According to r²SCAN, Zr4Cu3PdAl4 in P2/m has a formation enthalpy of -0.5 eV/atom.
At the r2SCAN+rVV10 level, Ag2AlSbTe4 in I-4 shows an E above hull of 121 meV/atom, a cohesion energy of 2.99 eV/atom, a theoretical density of 5.44 g cm⁻³ and a formation energy per atom including spin-orbit coupling of -0.125 eV/atom.
At the r2SCAN+rVV10 level, amorphous Ge–As–Se (18 at.% Ge, 27 at.% As and 55 at.% Se) (remark: a learned potential made the glass; its conductivities tend to be high) shows a Cahill–Pohl κ_min at 300 K of 0.27 W/(m·K), a high-temperature limit of the Cahill-Pohl minimum thermal conductivity of 0.27 W/(m·K), a longitudinal sound velocity vl of 2.26 km s⁻¹ and a transverse sound velocity vt of 1.21 km s⁻¹.
At the r²SCAN level, Dy2HfS5 in Pnma shows a maximum phonon wavenumber of 368 1/cm, a highest zone-centre LO frequency of 368 1/cm, a phonon band center of 200 1/cm, a Debye temperature from the mean phonon frequency of 383 K, a width of the largest phonon bandgap of 0 1/cm and a ZPVE of 37.1 meV/atom.
According to r²SCAN, LaPd9Au3 in C2/m has a La 5d PDOS per atom integrated over occupied states of 1.8, an occupied La 5d band centre relative to EF of -2.80 eV, a La 4f PDOS per atom integrated over occupied states of 0.2, an occupied La 4f band centre relative to EF of -1.87 eV, a Pd 4d PDOS per atom integrated over occupied states of 9.4 and an occupied Pd 4d band centre relative to EF of -2.10 eV.
According to r²SCAN, Ca3Pd6Bi5 in Immm has an interband contribution to ε2 at 3 eV of 11 and an interband contribution to ε2 at 5 eV of 6.7.
At the r2SCAN+rVV10 level, Na3Au3Bi2 in R-3m shows a theoretical density of 8.92 g cm⁻³, a cohesion energy of 2.80 eV/atom and an electronic density of states at the Fermi level N(EF) of 0.04 per eV per atom.
According to r2SCAN+rVV10 with HSE06 band edges, a F substitutional on Se in SiSe2 in P21/c (site 4e at 0.28 0.03 0.62) has a ZPL (h⁺ capture at q = -1) of 1.64 eV, a Franck–Condon shift for hole capture at charge -1 of 0.63 eV, a ⟨ħω⟩ (h⁺ capture, initial q = -1) of 31 meV, a classical hole capture barrier (q = -1) of 0.40 eV, an emission maximum assuming radiative hole capture by a center of charge -1 of 1.00 eV and a free-to-bound emission linewidth at 300 K (hole capture in charge state -1) of 0.45 eV.
According to HSE06+SOC, p-type carriers in Se in C2221 has a maximum PF/τ at 300 K with a Seebeck coefficient of at least 100 μV/K in magnitude of 22 ×10¹⁰ W/(m K² s).
At the TASK level, WTe2 in P-6m2 (-1.5% biaxial strain in the (0001) plane) shows an electron effective mass m* of 0.47 m_e.
According to r²SCAN, Pr3Zn11 in Immm has an elastic stiffness C44 of 47.5 GPa, an elastic stiffness C55 of 24.9 GPa and an elastic stiffness C66 of 43.4 GPa.
According to r²SCAN, Na3SbO4 in P2/c has a vib. free energy (50 K) of 60 meV/atom, a vib. free energy (100 K) of 59 meV/atom, a vib. free energy (200 K) of 50 meV/atom, a vib. free energy (298 K) of 32 meV/atom, a vib. free energy (600 K) of -57 meV/atom and a vib. free energy (1000 K) of -233 meV/atom.
According to LDA, Mn3Pt in Pm-3n (spins parallel) has a net spin moment of 0.3 Bohr magnetons per atom.
At the r²SCAN level, VMoMnFeAl (11-20) in R3m (4.1 Å film) shows a mean nearest-neighbour distance of 2.256 angstrom, a height difference between the highest and lowest nuclei in the film of 2.493 angstrom and a closest atom–atom distance of 2.109 angstrom.
At the r²SCAN level, Mn2FeIr9 in P4/mmm shows a Mn 3d PDOS per atom integrated over occupied states of 5.6, an occupied Mn 3d band centre relative to EF of -2.91 eV, a Fe 3d PDOS per atom integrated over occupied states of 6.5, an occupied Fe 3d band centre relative to EF of -3.54 eV, an Ir 5d PDOS per atom integrated over occupied states of 7.9 and an occupied Ir 5d band centre relative to EF of -3.53 eV.
According to r2SCAN+SOC, LaAg2BiO2Se2 in P4mm has a bandgap (r2SCAN, SOC included) of 0.54 eV.
According to HSE06, NaAg4Br5 in I4/mmm (-0.8% biaxial strain in the (001) plane) has a perpendicular strain ε⊥ along the (001) normal of 0.850 %.
According to r²SCAN, Cu2MoO5 in C2/m (at 300 K) has a lattice contribution to the thermal conductivity along a within one grain of size 100 nm of 1.8 W/(m·K), a phonon thermal conductivity in the b direction inside one 100 nm grain of 1.1 W/(m·K) and a c-axis κph within one 100 nm crystallite of 1.1 W/(m·K).
At the r²SCAN level, the Bi 4f level in cubic KBiO3 in Pn-3 (reference: bismuth, in space group 166) shows a binding energy with respect to the top of the valence band of 156.42 eV, a XPS chemical shift of -0.58 eV, an initial-state component of the XPS chemical shift of -1.77 eV and a final-state relaxation component of ΔBE of 1.19 eV.
At the r2SCAN+rVV10 with HSE06 band edges level, orthorhombic perovskite-structured LaScO3 (001) covered by Cr (110) shows an Ec − EF at the interface of 1.24 eV.
According to r2SCAN+rVV10, PdPtCl6 in C2/m has a NN Pd–Cl separation of 2.33 angstrom and a NN Pt–Cl separation of 2.34 angstrom.
According to r²SCAN, Na2YIO6 in P21/c has a calculated Eg of 3.5 eV.
At the HSE06 level, CsCdAsSe3 in P21/c shows a calculated Eg^dir of 2.83 eV and a calculated fundamental gap including spin–orbit effects of 2.76 eV.
At the r²SCAN level, Zr8Rh3Ag in P4/mmm shows a Zr 4d partial density of states at the Fermi level per eV per Zr atom of 0.57, a Rh 4d partial density of states at the Fermi level per eV per Rh atom of 0.59 and an Ag 4d partial density of states at the Fermi level per eV per Ag atom of 0.047.